* NiRhBi6 [C2/m]: r2SCAN+rVV10 unit cell volume (Z = 4) 884.5 Å³